Simulation summary

C40 TaSi2 (P6422)
functional: r2SCAN
vibrational entropy at 50 K: 3.0 J/(mol K)
vibrational entropy at 100 K: 15.3 J/(mol K)
vibrational entropy at 200 K: 45.3 J/(mol K)
vibrational entropy at 298 K: 69.6 J/(mol K)
vibrational entropy at 600 K: 117.9 J/(mol K)
vibrational entropy at 1000 K: 155.4 J/(mol K)
lab value: standard entropy 75.27 J/(mol K) (298 K)

CaLa2F8 (C2/m)
functional: r2SCAN
vibrational entropy at 50 K: 21 J/(mol K)
vibrational entropy at 100 K: 78 J/(mol K)
vibrational entropy at 200 K: 197 J/(mol K)
vibrational entropy at 298 K: 288 J/(mol K)
vibrational entropy at 600 K: 469 J/(mol K)
vibrational entropy at 1000 K: 606 J/(mol K)

lithium nitridoferrate(II) (Li4FeN2) (P-1)
functional: r2SCAN
vibrational entropy at 50 K: 4.9 J/(mol K)
vibrational entropy at 100 K: 23.1 J/(mol K)
vibrational entropy at 200 K: 72.8 J/(mol K)
vibrational entropy at 298 K: 119.0 J/(mol K)
vibrational entropy at 600 K: 222.6 J/(mol K)
vibrational entropy at 1000 K: 307.3 J/(mol K)

MnInAlSe4 (I-4)
functional: r2SCAN+rVV10
vibrational entropy at 50 K: 38.5 J/(mol K)
vibrational entropy at 100 K: 98.0 J/(mol K)
vibrational entropy at 200 K: 190.4 J/(mol K)
vibrational entropy at 298 K: 253.4 J/(mol K)
vibrational entropy at 600 K: 371.0 J/(mol K)
vibrational entropy at 1000 K: 459.2 J/(mol K)

KMn(SeO4)2 (P-1)
functional: r2SCAN
vibrational entropy at 50 K: 29 J/(mol K)
vibrational entropy at 100 K: 84 J/(mol K)
vibrational entropy at 200 K: 184 J/(mol K)
vibrational entropy at 298 K: 264 J/(mol K)
vibrational entropy at 600 K: 439 J/(mol K)
vibrational entropy at 1000 K: 582 J/(mol K)

defect chalcopyrite ZnGa2S4 (I-4)
functional: r2SCAN
vibrational entropy at 50 K: 18.2 J/(mol K)
vibrational entropy at 100 K: 59.5 J/(mol K)
vibrational entropy at 200 K: 136.5 J/(mol K)
vibrational entropy at 298 K: 195.3 J/(mol K)
vibrational entropy at 600 K: 309.4 J/(mol K)
vibrational entropy at 1000 K: 396.9 J/(mol K)

Mn2SnS6 (C2/m)
functional: r2SCAN+rVV10
vibrational entropy at 50 K: 18.0 J/(mol K)
vibrational entropy at 100 K: 61.2 J/(mol K)
vibrational entropy at 200 K: 158.4 J/(mol K)
vibrational entropy at 298 K: 234.0 J/(mol K)
vibrational entropy at 600 K: 380.7 J/(mol K)
vibrational entropy at 1000 K: 494.1 J/(mol K)

YAlTe2 (Pm)
functional: r2SCAN+rVV10
vibrational entropy at 50 K: 19.2 J/(mol K)
vibrational entropy at 100 K: 58.0 J/(mol K)
vibrational entropy at 200 K: 115.2 J/(mol K)
vibrational entropy at 298 K: 152.4 J/(mol K)
vibrational entropy at 600 K: 220.4 J/(mol K)
vibrational entropy at 1000 K: 270.8 J/(mol K)

Ca2ScWO6 (P21/c)
functional: r2SCAN+U
vibrational entropy at 50 K: 9 J/(mol K)
vibrational entropy at 100 K: 44 J/(mol K)
vibrational entropy at 200 K: 126 J/(mol K)
vibrational entropy at 298 K: 198 J/(mol K)
vibrational entropy at 600 K: 350 J/(mol K)
vibrational entropy at 1000 K: 472 J/(mol K)

BaInVF6 (P3m1)
functional: r2SCAN+U
vibrational entropy at 50 K: 44.1 J/(mol K)
vibrational entropy at 100 K: 110.7 J/(mol K)
vibrational entropy at 200 K: 216.9 J/(mol K)
vibrational entropy at 298 K: 292.5 J/(mol K)
vibrational entropy at 600 K: 440.1 J/(mol K)
vibrational entropy at 1000 K: 552.6 J/(mol K)

Sr4BiNTe (I4mm)
functional: r2SCAN+rVV10
vibrational entropy at 50 K: 51.1 J/(mol K)
vibrational entropy at 100 K: 126.7 J/(mol K)
vibrational entropy at 200 K: 227.5 J/(mol K)
vibrational entropy at 298 K: 292.6 J/(mol K)
vibrational entropy at 600 K: 410.9 J/(mol K)
vibrational entropy at 1000 K: 499.8 J/(mol K)

beta-AgVO3 (Cm)
functional: r2SCAN
vibrational entropy at 50 K: 15.5 J/(mol K)
vibrational entropy at 100 K: 40.5 J/(mol K)
vibrational entropy at 200 K: 85.5 J/(mol K)
vibrational entropy at 298 K: 120.5 J/(mol K)
vibrational entropy at 600 K: 195.5 J/(mol K)
vibrational entropy at 1000 K: 256.0 J/(mol K)

InAlN2 (I-42d)
functional: r2SCAN
vibrational entropy at 50 K: 3.6 J/(mol K)
vibrational entropy at 100 K: 14.8 J/(mol K)
vibrational entropy at 200 K: 40.0 J/(mol K)
vibrational entropy at 298 K: 63.6 J/(mol K)
vibrational entropy at 600 K: 120.0 J/(mol K)
vibrational entropy at 1000 K: 168.0 J/(mol K)

thallium dodecahydro-closo-dodecaborate (Tl2B12H12) (Fm-3)
functional: r2SCAN
vibrational entropy at 50 K: 70 J/(mol K)
vibrational entropy at 100 K: 130 J/(mol K)
vibrational entropy at 200 K: 211 J/(mol K)
vibrational entropy at 298 K: 289 J/(mol K)
vibrational entropy at 600 K: 533 J/(mol K)
vibrational entropy at 1000 K: 783 J/(mol K)

half-Heusler ErAuPb
functional: r2SCAN
vibrational entropy at 50 K: 24.9 J/(mol K)
vibrational entropy at 100 K: 62.4 J/(mol K)
vibrational entropy at 200 K: 109.8 J/(mol K)
vibrational entropy at 298 K: 138.6 J/(mol K)
vibrational entropy at 600 K: 190.5 J/(mol K)
vibrational entropy at 1000 K: 228.6 J/(mol K)

CrRh2Te4 (C2/m)
functional: r2SCAN
vibrational entropy at 50 K: 32.2 J/(mol K)
vibrational entropy at 100 K: 98.7 J/(mol K)
vibrational entropy at 200 K: 200.2 J/(mol K)
vibrational entropy at 298 K: 266.0 J/(mol K)
vibrational entropy at 600 K: 385.7 J/(mol K)
vibrational entropy at 1000 K: 473.9 J/(mol K)

KBiSe2 (R-3m)
functional: r2SCAN+rVV10
vibrational entropy at 50 K: 30.0 J/(mol K)
vibrational entropy at 100 K: 76.4 J/(mol K)
vibrational entropy at 200 K: 138.4 J/(mol K)
vibrational entropy at 298 K: 176.8 J/(mol K)
vibrational entropy at 600 K: 245.6 J/(mol K)
vibrational entropy at 1000 K: 296.4 J/(mol K)

Sr2Ca2As2O (I4/mmm)
functional: r2SCAN+rVV10
vibrational entropy at 50 K: 23.8 J/(mol K)
vibrational entropy at 100 K: 80.5 J/(mol K)
vibrational entropy at 200 K: 172.2 J/(mol K)
vibrational entropy at 298 K: 234.5 J/(mol K)
vibrational entropy at 600 K: 352.1 J/(mol K)
vibrational entropy at 1000 K: 440.3 J/(mol K)

Zn4MnSe4S (Imm2)
functional: r2SCAN
vibrational entropy at 50 K: 46 J/(mol K)
vibrational entropy at 100 K: 127 J/(mol K)
vibrational entropy at 200 K: 261 J/(mol K)
vibrational entropy at 298 K: 351 J/(mol K)
vibrational entropy at 600 K: 520 J/(mol K)
vibrational entropy at 1000 K: 646 J/(mol K)

Mg2CoNb2O8 (C2/c)
functional: r2SCAN+U
vibrational entropy at 50 K: 9 J/(mol K)
vibrational entropy at 100 K: 44 J/(mol K)
vibrational entropy at 200 K: 138 J/(mol K)
vibrational entropy at 298 K: 224 J/(mol K)
vibrational entropy at 600 K: 415 J/(mol K)
vibrational entropy at 1000 K: 572 J/(mol K)

PbHfS3 (Pnma)
functional: r2SCAN+rVV10
vibrational entropy at 50 K: 30.5 J/(mol K)
vibrational entropy at 100 K: 69.0 J/(mol K)
vibrational entropy at 200 K: 132.5 J/(mol K)
vibrational entropy at 298 K: 176.5 J/(mol K)
vibrational entropy at 600 K: 260.0 J/(mol K)
vibrational entropy at 1000 K: 323.0 J/(mol K)

CaSc2Se4 (P2/m)
functional: r2SCAN+rVV10
vibrational entropy at 50 K: 21.0 J/(mol K)
vibrational entropy at 100 K: 77.0 J/(mol K)
vibrational entropy at 200 K: 171.5 J/(mol K)
vibrational entropy at 298 K: 235.2 J/(mol K)
vibrational entropy at 600 K: 353.5 J/(mol K)
vibrational entropy at 1000 K: 441.7 J/(mol K)

LaSeCl (Pnma)
functional: r2SCAN+rVV10
vibrational entropy at 50 K: 12.6 J/(mol K)
vibrational entropy at 100 K: 40.5 J/(mol K)
vibrational entropy at 200 K: 83.1 J/(mol K)
vibrational entropy at 298 K: 111.0 J/(mol K)
vibrational entropy at 600 K: 162.0 J/(mol K)
vibrational entropy at 1000 K: 200.1 J/(mol K)

half-Heusler MgAuSn (F-43m)
functional: r2SCAN
vibrational entropy at 50 K: 17.1 J/(mol K)
vibrational entropy at 100 K: 46.2 J/(mol K)
vibrational entropy at 200 K: 89.4 J/(mol K)
vibrational entropy at 298 K: 117.3 J/(mol K)
vibrational entropy at 600 K: 168.3 J/(mol K)
vibrational entropy at 1000 K: 206.4 J/(mol K)

SrSn(PO4)2 (C2/c)
functional: r2SCAN
vibrational entropy at 50 K: 14 J/(mol K)
vibrational entropy at 100 K: 55 J/(mol K)
vibrational entropy at 200 K: 138 J/(mol K)
vibrational entropy at 298 K: 209 J/(mol K)
vibrational entropy at 600 K: 370 J/(mol K)
vibrational entropy at 1000 K: 509 J/(mol K)

Hf2NiRuSb2 (I-42d)
functional: r2SCAN
vibrational entropy at 50 K: 17.4 J/(mol K)
vibrational entropy at 100 K: 65.4 J/(mol K)
vibrational entropy at 200 K: 147.6 J/(mol K)
vibrational entropy at 298 K: 202.8 J/(mol K)
vibrational entropy at 600 K: 304.2 J/(mol K)
vibrational entropy at 1000 K: 379.8 J/(mol K)

Ag2ZnF8 (P21/c)
functional: r2SCAN
vibrational entropy at 50 K: 33 J/(mol K)
vibrational entropy at 100 K: 96 J/(mol K)
vibrational entropy at 200 K: 209 J/(mol K)
vibrational entropy at 298 K: 295 J/(mol K)
vibrational entropy at 600 K: 470 J/(mol K)
vibrational entropy at 1000 K: 605 J/(mol K)

Ni2Sc2O7 (Fd-3m)
functional: r2SCAN+U
vibrational entropy at 50 K: 4 J/(mol K)
vibrational entropy at 100 K: 25 J/(mol K)
vibrational entropy at 200 K: 91 J/(mol K)
vibrational entropy at 298 K: 158 J/(mol K)
vibrational entropy at 600 K: 316 J/(mol K)
vibrational entropy at 1000 K: 447 J/(mol K)

CsPuTeO6 (Imma)
functional: r2SCAN
vibrational entropy at 50 K: 36.0 J/(mol K)
vibrational entropy at 100 K: 81.9 J/(mol K)
vibrational entropy at 200 K: 164.7 J/(mol K)
vibrational entropy at 298 K: 230.4 J/(mol K)
vibrational entropy at 600 K: 368.1 J/(mol K)
vibrational entropy at 1000 K: 477.9 J/(mol K)

LaCo3Cr4O12 (Im-3)
functional: r2SCAN+U
vibrational entropy at 50 K: 10 J/(mol K)
vibrational entropy at 100 K: 54 J/(mol K)
vibrational entropy at 200 K: 186 J/(mol K)
vibrational entropy at 298 K: 314 J/(mol K)
vibrational entropy at 600 K: 608 J/(mol K)
vibrational entropy at 1000 K: 850 J/(mol K)

AlSbSe4 (C2/m)
functional: r2SCAN+rVV10
vibrational entropy at 50 K: 27.0 J/(mol K)
vibrational entropy at 100 K: 78.0 J/(mol K)
vibrational entropy at 200 K: 160.2 J/(mol K)
vibrational entropy at 298 K: 215.4 J/(mol K)
vibrational entropy at 600 K: 316.8 J/(mol K)
vibrational entropy at 1000 K: 392.4 J/(mol K)

BaCaSc2F10 (I4/mmm)
functional: r2SCAN
vibrational entropy at 50 K: 21 J/(mol K)
vibrational entropy at 100 K: 80 J/(mol K)
vibrational entropy at 200 K: 214 J/(mol K)
vibrational entropy at 298 K: 325 J/(mol K)
vibrational entropy at 600 K: 547 J/(mol K)
vibrational entropy at 1000 K: 721 J/(mol K)